Simulation summary

crystal  symmetry  functional  result
chalcopyrite CuInSe2  I-42d  r2SCAN+rVV10  unit cell volume 387.2 Å³; number of atoms in the cell 16
BaInAl3  I4mm, No. 107  DFT (r2SCAN)  unit cell volume 250.8 Å³; number of formula units Z 2; volume per atom 25.08 Å³
CdI  C2/m  r2SCAN+D4  volume of the unit cell (Z = 4) 312.7 Å³; volume per atom 39.09 Å³
MgSb  P4/nmm  DFT (r2SCAN)  volume of the conventional unit cell (8 atoms) 204.8 Å³; volume per atom 25.60 Å³
CoPd  P63/mmc, No. 194  DFT (PBEsol)  unit cell volume 51.33 Å³; number of atoms in the cell 4
In2Sb  I4/mmm, No. 139  DFT-LDA  unit cell volume 317.0 Å³; number of formula units Z 4; volume per atom 26.42 Å³
CaAg2S2  P-3m1, No. 164  DFT (r2SCAN)  conventional cell volume (Z = 1) 103.6 Å³
tetragonal CuI  -  r2SCAN+D3(BJ)  cell volume V (4 atoms) 104.0 Å³; volume per atom 26.01 Å³
Ba4Ga6O13  I-43m, No. 217  DFT (r2SCAN)  unit cell volume 863.9 Å³; number of formula units Z 2
YPb2  P21/m, No. 11  r2SCAN+SOC  unit-cell volume (6 atoms) 170.7 Å³
K2PdO2  Immm, No. 71  r2SCAN+rVV10  volume of the conventional unit cell (Z = 2) 157.7 Å³; volume per atom 15.77 Å³
Cs2RbYBr6  Fm-3m, No. 225  DFT (r2SCAN)  cell volume 1731 Å³; number of atoms in the cell 40; volume per atom 43.27 Å³
K2VI3F  Immm, No. 71  DFT (PBEsol)  volume of the unit cell 427.2 Å³; number of atoms in the cell 14
HgMgSeTe  R3m, No. 160  DFT (PBEsol)  conventional cell volume (hexagonal axes, 12 atoms) 370.3 Å³
SrAl2H2  P-3m1, No. 164  DFT (PBEsol)  volume of the conventional unit cell 79.85 Å³; number of formula units Z 1
LuSc4RhPd3Cu  P4/nmm, No. 129  DFT (r2SCAN)  volume of the unit cell 359.4 Å³; number of atoms in the cell 20; volume per atom 17.97 Å³